DFT results

ordered AlSb0.75As0.25 (space group P-43m, #215), hole transport by PBEsol on HSE06 bands+SOC → drift mobility at 300 K 430 cm²/(V s), weighted mobility at 300 K 220 cm²/(V s), diffusion coefficient at 300 K 11 cm²/s, momentum relaxation time at 300 K 100 fs, acoustic branches share of resistance to nearest 5 percent 30, conductivity mass at 300 K 0.42 m_e
wurtzite CdS, free carriers (electrons) by PBEsol on HSE06 bands → drift mobility at 300 K 420 cm²/(V s), weighted mobility at 300 K 30 cm²/(V s), diffusion coefficient at 300 K 11 cm²/s, momentum relaxation time at 300 K 44 fs, acoustic branches share of resistance to nearest 5 percent 5, conductivity mass at 300 K 0.18 m_e